Simulation summary

PET-OMat-S (machine-learned potential) run on HfZrN2 [Pmmn] finished: unit cell volume (8 atoms) = 95.51 Å³
optB88-vdW run on TaRh2Ru [P4/mmm] finished: unit cell volume = 59.17 Å³, number of atoms in the cell = 4, volume per atom = 14.79 Å³
r2SCAN+rVV10 run on monoclinic Ge2SiSe6 [#15] finished: unit cell volume = 972.4 Å³, number of formula units Z = 4, volume per atom = 27.01 Å³
GGA-PBEsol run on hexagonal Sc2Nb2Al3 [#191] finished: unit cell volume (Z = 1) = 124.6 Å³, volume per atom = 17.80 Å³